Computed values

Ba₃Pd₆Sb₂As [P3̄m1]; r2SCAN+rVV10; ⟨V_Bader⟩(Ba): 27.9 Å3; ⟨V_Bader⟩(Pd): 22.1 Å3; ⟨V_Bader⟩(Sb): 38.0 Å3; ⟨V_Bader⟩(As): 16.3 Å3
strontium tin sulfide SrSnS₂ [Cm]; PET-OMAD-S (machine-learned potential); lowest optical phonon frequency at Γ (imaginary shown as negative): -32.16 cm-1
intermetallic TiNi₁₂ [I4/mmm]; r2SCAN; principal component of the electric field gradient at the titanium site: -0.76 ×10²¹ V/m²; EFG asymmetry parameter η at the Ti site: 0.00; Ti NQCC (absolute value): 4.55 MHz; highest NQR transition frequency for Ti: 0.974 MHz
NaCl(100) (Fm3̄m)/InGaO₃(0001) (P6₃/mmc) stack; r2SCAN+rVV10; ideal work of separation (W_sep): 0.359 J m-2; closest atomic contact across the interface: 2.28 Å; interface dipole Δ: -0.521 eV
sodium lithium strontium bromide Na₂LiSrBr₅ [Cmc2₁]; r2SCAN+rVV10 shifted to the HSE06 gap; long-wavelength refractive index: 1.71; electronic dielectric constant: 2.93; n at 589 nm: 1.74; zero-frequency electronic birefringence Δn(0): 0.006; double refraction for 589 nm light: 0.006; Abbe number: 35
calcium zinc platinum oxide Ca₂ZnPtO₆ [P2₁/c]; r2SCAN; calculated E_gap with SO coupling: 0.00 eV
calcium nickel phosphide Ca₃Ni₂P₃ [Cmcm]; r2SCAN; shear modulus μ: 52.5 GPa; E: 129 GPa; transverse contraction ratio: 0.23; ρ_calc: 3.71 g cm⁻³; bulk modulus of elasticity: 79.2 GPa; universal anisotropic index: 0.18
La3Ag2Al7 [R-3m]; r2SCAN; width of the photon-energy range with hyperbolic dispersion: 0.00 eV; ⟨ε_2^inter⟩ (800–2500 nm): 37